We ran r²SCAN on monoclinic Y3GeOS (space group P21/m) and found that its unscreened Drude plasma energy is 2.31 eV, its minimum principal-axis bare plasma energy ħω_p,min is 1.80 eV, its lowest plasmon excitation energy is 14.77 eV, its solar absorptance at zero transmittance is 63 %, its visible transmittance T_vis at a film thickness of 10 nm is 44 % and its bandwidth of hyperbolic dispersion is 0.00 eV.
When a BaAgSb(10-10)/SrS(100) junction is calculated with r2SCAN+rVV10, the W_sep is 0.502 J/m^2, the shortest interfacial contact distance is 2.52 Å and the interface dipole potential step ΔV is 0.611 eV.
We ran r²SCAN on cubic Cu3Na4KF12 (space group Im-3) and found that its average partial charge on potassium by Bader partitioning is 0.91 e, its average partial charge on sodium by Bader partitioning is 0.90 e, its average partial charge on copper by Bader partitioning is 1.43 e and its average partial charge on fluorine by Bader partitioning is -0.73 e.
We ran PBEsol on K2AgCoCl6 (space group P-3m1) and found that its K_0 is 14 GPa.
We ran r²SCAN on orthorhombic PdRh5Y6 (space group Cmmm) and found that its λ_dip (reflectance) is 450 nm and its reflectance at the dip is 33 %.
We ran PBEsol+DMFT on CsTlRuBr6 (space group I-4m2) and found that its maximum dynamically screened moment of a d shell in the paramagnetic state is 1.740 μB and its largest unscreened (instantaneous) d-shell local moment is 2.136 μB.
When monoclinic PtCaSr2O6 (space group P21/c) is calculated with r²SCAN, the cell volume per atom is 14 A^3/atom.
We ran HSE06 on orthorhombic Ta2EuRaO7 (space group Immm) and found that its calculated min. direct gap is 0.44 eV.
We ran r2SCAN+rVV10 on P63mc CdSe(10-10) on I41/a BaWO4(101) and found that its W_sep is 0.48 J/m^2, its shortest interfacial contact distance is 2.27 Å and its interface dipole potential step ΔV is 1.77 eV.
We ran r²SCAN on orthorhombic Al8Rh2Ru (space group Immm) and found that its mean interband ε″ (800–2500 nm) is 17.
We ran r²SCAN on trigonal MgSr3Ge2O8 (space group P-3m1) and found that its principal component of the electric field gradient at the magnesium site is -0.55 ×10²¹ V/m², its electric field gradient asymmetry η at the magnesium nucleus is 0.00, its modulus of the magnesium nuclear quadrupole coupling e²Qq/h is 2.63 MHz, its highest Mg NQR frequency is 0.788 MHz, its principal component of the electric field gradient at the germanium site is -7.34 ×10²¹ V/m² and its electric field gradient asymmetry η at the germanium nucleus is 0.00.
When Sc2ZrNbO (space group P4/mmm) is calculated with r²SCAN, the 3d-projected electron count per Sc site in the occupied bands is 1.7, the normalized first moment of the occupied Sc 3d projected density of states about E_F is -1.63 eV, the 4d-projected electron count per Zr site in the occupied bands is 3.0, the normalized first moment of the occupied Zr 4d projected density of states about E_F is -1.45 eV, the 4d-projected electron count per Nb site in the occupied bands is 4.4 and the normalized first moment of the occupied Nb 4d projected density of states about E_F is -1.03 eV.